{"formula": "ordered Ga0.25Al0.75N", "sg": "No. 8", "xc": "r2SCAN", "energy above the ground-state hull [meV/atom]": 5, "cohesive energy (E_coh) [eV atom⁻¹]": 5.48, "crystal density [g/cm³]": 4.03}